La$_{2}$FePdO$_{6}$ (C2/m) was studied in r2SCAN+U, where its average La Bader charge equals 2.16 e, its average Fe Bader charge equals 1.89 e, its average Pd Bader charge equals 1.21 e and its average O Bader charge equals -1.23 e.

Within r2SCAN, LiSr$_{2}$InB$_{4}$O$_{10}$ (P2$_{1}$/c) is found to have a principal component of the electric field gradient at the lithium site of -0.069 ×10²¹ V/m², an asymmetry parameter of the electric field gradient at Li of 0.51, an absolute value of eQV_zz/h at the lithium nucleus of 0.066 MHz, a highest pure quadrupole resonance frequency of lithium of 0.035 MHz, a principal component of the electric field gradient at the indium site of -5.22 ×10²¹ V/m² and an asymmetry parameter of the electric field gradient at In of 0.67.

MgNi3Pd4 (P4/mmm) was studied in r2SCAN, where its density equals 9.67 g/cm^3, its energy above the convex hull of competing phases equals 45 meV atom⁻¹ and its D(E$_{F}$) equals 0.89 per eV per atom.

LiZn2GaSe4 (I-42m) was studied in vdW-DF2, where its lowest optical-branch frequency at the BZ center (negative for an imaginary mode) equals 71.25 1/cm.

A Mg-for-Tb substitution (MgTb) in LiTbSe$_{2}$ (R-3m) was studied in r2SCAN with HSE06 band edges, where its unpaired electron count excluding 4f shells at charge +1 equals 0.00, its unpaired electron count excluding 4f shells at charge 0 equals 1 and its unpaired electron count excluding 4f shells at charge -1 equals 0.00.

amorphous Si0.6Ta0.4O1.6N0.4 on monolayer WS2 was studied in r2SCAN with hybrid band edges (remark: a learned potential made the glass; this method failed its lab check), where its conduction band discontinuity (insulator relative to the semiconductor) equals 1.044 eV and its valence band discontinuity (barrier for holes) equals 2.334 eV.

AcPd$_{2}$Ge$_{2}$ (C2/c) was studied in r2SCAN, where its root-mean-square band velocity at E$_{F}$ equals 4.37 10⁵ m/s and its ω$_{p}$,mid/ω$_{p}$,min equals 1.17.

an amorphous solid of 62.5% Si3N4, 37.5% AlN by moles was studied in r2SCAN+rVV10 (remark: a learned potential made the glass), where its Cahill minimum lattice thermal conductivity at 300 K equals 1.6 W m⁻¹ K⁻¹, its high-temperature k$_{min}$ from the Cahill model equals 2.5 W m⁻¹ K⁻¹, its longitudinal wave velocity equals 10.0 km s⁻¹ and its transverse elastic wave velocity equals 5.88 km s⁻¹.

Cu$_{3}$Pt$_{3}$Te$_{8}$ (R-3m) was studied in r2SCAN+rVV10, where its Cu 3d contribution to N(E$_{F}$) in states per eV per Cu atom equals 0.32, its Pt 5d contribution to N(E$_{F}$) in states per eV per Pt atom equals 0.32, its Te 5s contribution to N(E$_{F}$) in states per eV per Te atom equals 0.033 and its Te 5p contribution to N(E$_{F}$) in states per eV per Te atom equals 0.59.

Within r2SCAN, ZnBe$_{3}$Mo$_{4}$N$_{8}$ (R3m) is found to have a volume of 9.2 Å3/atom.

K$_{2}$SrMnCl$_{6}$ (P2$_{1}$/c) was studied in r2SCAN+U+rVV10, where its heat of formation equals -2.24 eV atom⁻¹.

Within r2SCAN, Co$_{3}$Al$_{2}$Si (P4/mmm) is found to have a volume of 11.0 Å3/atom.

Within r2SCAN, CaDy$_{2}$Ta$_{2}$WN$_{6}$ (C222$_{1}$) is found to have a phononic thermal conductivity κ$_{ph}$ parallel to the crystallographic a axis at 300 K from the BTE at the r2SCAN level of 28.54 W m⁻¹ K⁻¹, a κ$_{L}$ along b at 300 K (r2SCAN, phonon BTE) of 29.82 W m⁻¹ K⁻¹, a lattice thermal conductivity κ$_{L}$ in the c direction at 300 K from the phonon BTE with the r2SCAN functional of 21.84 W m⁻¹ K⁻¹, a mean free path above which phonons carry half of the heat at 300 K (Boltzmann transport, r²SCAN) of 123.1 nm, an isotropic average of the lattice thermal conductivity tensor at 300 K without isotopic disorder (phonon Boltzmann equation, r2SCAN meta-GGA) of 28.07 W m⁻¹ K⁻¹ and a fractional four-phonon contribution to the inverse lifetime of heat-carrying phonons at 300 K from Boltzmann transport theory at the r2SCAN level of 3.9 %.

Rh$_{2}$AsTe (P4mm) was studied in r2SCAN+rVV10, where its nearest-neighbour bond length d(Rh–As) equals 2.40 Å and its nearest-neighbour bond length d(Rh–Te) equals 2.58 Å.

The (011) facet of Ta$_{6}$Mo$_{5}$Ni (Immm) (spin polarization neglected) was studied in r2SCAN, where its specific surface energy equals 3.10 J/m^2.

Within r2SCAN+rVV10, Cs$_{2}$TlCl$_{4}$ (I4/mmm) is found to have a Fermi-level density of states g(E$_{F}$) in the presence of SOC of 0.12 per eV per atom.

Within r2SCAN+rVV10, K$_{2}$HgSnI$_{6}$ (R3) is found to have an E$_{hull}$ of 53 meV atom⁻¹, an atomization energy per atom of 2.36 eV atom⁻¹, a density of 4.32 g/cm^3 and a spin-orbit-corrected formation energy per atom of -0.874 eV atom⁻¹.

Within r2SCAN+rVV10, GdTa$_{6}$Cl$_{18}$ (R-3) is found to have a magnetization M of 0.32 μ_B/atom.

121Sb Mössbauer spectroscopy of FrMg$_{4}$Sb$_{3}$ (P4/mmm) was studied in r2SCAN+rVV10, where its ⟨δ⟩ relative to InSb equals 0.97 mm/s.

Tl$_{2}$GeSe$_{3}$ (P-1) was studied in r2SCAN+rVV10, where its compression modulus equals 22 GPa.

Within r2SCAN+rVV10, TaSe3 (P21/m) is found to have a shear modulus G of 27.3 GPa, an elastic modulus of 69.0 GPa, a Poisson's ratio σ of 0.26, a density of 7.94 g/cm^3, a bulk modulus of 40.6 GPa and a universal anisotropic index of 3.3.

The (001) surface of MgAu2SnS4 (P2) was studied in r2SCAN, where its specific surface energy equals 0.23 J/m^2.

Within r2SCAN, the largely disordered ReY/HfO$_{2}$ interface (remark: a learned potential made the glass; this method failed its lab check) is found to have a WF_eff of 3.390 eV.

Within r2SCAN + SOC, conduction electrons in CsAlF$_{4}$·2H$_{2}$O (C2/c) is found to have a max. power factor/τ (T = 300 K) of 3.0 ×10¹⁰ W/(m K² s), a max. power factor/τ (T = 600 K) of 8.2 ×10¹⁰ W/(m K² s) and a max. power factor/τ (T = 900 K) of 15 ×10¹⁰ W/(m K² s).

Within r2SCAN+U, TiV$_{15}$O$_{24}$ (P1) is found to have an E$_{hull}$ of 6 meV atom⁻¹ and a density of 4.88 g/cm^3.

Within r2SCAN, LaGa3Ge (Cmcm) is found to have a reflection dip wavelength λ$_{dip}$ of 420 nm and a reflectance at the local minimum of the reflection spectrum of 61 %.

Within r2SCAN, O on P's site next to Sn on In's site in zinc-blende InP (F-43m) is found to have a complex binding energy for (O$_{\mathrm{P}}$–Sn$_{\mathrm{In}}$)$^{••}$ from O$_{\mathrm{P}}^{•}$ + Sn$_{\mathrm{In}}^{•}$ (positive means attraction) of -0.54 eV.

Ag2InSiTe4 (Fmm2) was studied in r2SCAN+rVV10, where its ε$_{1}$ at 633 nm equals 7.6 and its imaginary part of the dielectric function at 633 nm equals 3.8.

Within PBEsol, the (11-20) facet of CoCu$_{3}$ (P-6m2) (slab thickness = 5.0 Å) is found to have a specific surface energy of 2.12 J/m^2.

NaIrF$_{6}$ (R-3) was studied in r2SCAN, where its m$_{e}$* along c equals 48 m_e.

V$_{7}$Al (Cmmm) was studied in r2SCAN, where its interband ε$_{2}$ at 0.5 eV equals 111, its interband ε$_{2}$ at 0.75 eV equals 70, its interband ε$_{2}$ at 1 eV equals 60, its interband ε$_{2}$ at 1.25 eV equals 42, its interband ε$_{2}$ at 1.5 eV equals 32 and its interband ε$_{2}$ at 2 eV equals 22.

Within r2SCAN+rVV10, Na$_{2}$TlNpBr$_{6}$ (R3) is found to have an E$_{hull}$ of 60 meV atom⁻¹, an atomization energy per atom of 3.49 eV atom⁻¹, a density of 4.84 g/cm^3 and a spin-orbit-corrected formation energy per atom of -1.602 eV atom⁻¹.